Simulation summary

At the r2SCAN+U level, CrPoO2 in R-3m shows a μ0M of 0.63 T and a P(EF) of 32 %.